Formula  Symmetry  Case  Theory  Cleavage energy [J m⁻²]
SbS2  C2/m, monoclinic  2D slab, 2-layer  r²SCAN+D3(BJ)  0.53
Hf3Se2  I4/mmm, tetragonal  2D slab, 1 ML  rVV10  0.56
WMo2S5Te  Cm  sheet, 2 layers  r²SCAN+D3(BJ)  0.48
GdSI  Pmmn  sheet, 1 layer  rVV10  0.26